| compound | symmetry | theory | result |
|---|---|---|---|
| AuMoPt | No. 65 | PBEsol+DMFT | electronic specific-heat coefficient γ 5.682 mJ/(mol K²) |
| C2Cr2TiV | No. 194 | PBEsol+DMFT | electronic specific-heat coefficient γ 17.502 mJ/(mol K²) |
| AgCo2Cu | No. 119 | PBEsol+DMFT | electronic specific-heat coefficient γ 83.84 mJ/(mol K²) |
| AuNbRu2 | No. 123 | DFT-r2SCAN | E_hull 53 meV/atom; atomisation energy per atom 5.75 eV atom⁻¹; DOS at the Fermi level 0.53 per eV per atom; Sommerfeld constant without mass enhancement 4.96 mJ/(mol K²); ρ 13.47 g/cm3; formation energy with SOC -0.170 eV atom⁻¹ |
| Ba2Cr2CsF11 | No. 139 | r²SCAN+U | vibrational contribution to the entropy at 50 K 61 J/(mol K); vibrational contribution to the entropy at 100 K 160 J/(mol K); vibrational contribution to the entropy at 200 K 330 J/(mol K); vibrational contribution to the entropy at 298 K 458 J/(mol K); vibrational contribution to the entropy at 600 K 714 J/(mol K); vibrational contribution to the entropy at 1000 K 912 J/(mol K) |
| Ba2FeNbO6 | No. 194 | r²SCAN+U | vibrational contribution to the entropy at 50 K 18 J/(mol K); vibrational contribution to the entropy at 100 K 65 J/(mol K); vibrational contribution to the entropy at 200 K 160 J/(mol K); vibrational contribution to the entropy at 298 K 235 J/(mol K); vibrational contribution to the entropy at 600 K 391 J/(mol K); vibrational contribution to the entropy at 1000 K 514 J/(mol K) |
| Al4Fe3Ru | No. 123 | PBEsol+DMFT | electronic specific-heat coefficient γ 40.888 mJ/(mol K²) |
| Al3BaPd2 | No. 63 | DFT-r2SCAN | E_hull 0.0 meV/atom; atomisation energy per atom 4.24 eV atom⁻¹; DOS at the Fermi level 0.40 per eV per atom; Sommerfeld constant without mass enhancement 5.70 mJ/(mol K²); ρ 5.90 g/cm3 |